{"compound": "C2 Cs1 Na1", "space_group": "Pmmn, no. 59", "method": "PBEsol", "unit cell volume [Å³]": 181.7, "number of formula units Z": 2}
{"compound": "Nb4 Ni3", "space_group": "P6/mmm, no. 191", "method": "r2SCAN+rVV10", "unit cell volume (Z = 1) [Å³]": 101.4, "volume per atom [Å³]": 14.48}
{"compound": "Ni1 O3 V1", "space_group": "P-1, no. 2", "method": "r2SCAN+U", "unit cell volume (10 atoms) [Å³]": 98.40}
{"compound": "As1 Br1 Te1", "space_group": "P3m1, no. 156", "method": "r2SCAN+D4", "unit cell volume (Z = 1) [Å³]": 86.70, "volume per atom [Å³]": 28.90}
{"compound": "As1 Cu1 Na2", "space_group": "Cmcm, no. 63", "method": "B1WC", "unit cell volume [Å³]": 330.5, "number of atoms in the cell": 16}
{"compound": "B1 Ga3 P4", "space_group": "P-43m, no. 215", "method": "PET-OMAD-S (machine-learned potential)", "unit cell volume [Å³]": 141.0, "number of formula units Z": 1, "volume per atom [Å³]": 17.63}
{"compound": "Cu1 P1 Se2 Y2", "space_group": "I-4m2, no. 119", "method": "PBEsol", "unit cell volume [Å³]": 327.0, "number of atoms in the cell": 12}
{"compound": "Ga2GeO", "space_group": "I-42d", "method": "SevenNet-l3i5 (machine-learned potential)", "remark": "doubtful: it relaxed to a cell whose proportions differ from the given one's by over 8%", "unit cell volume [Å³]": 281.0, "number of atoms in the cell": 16, "volume per atom [Å³]": 17.56}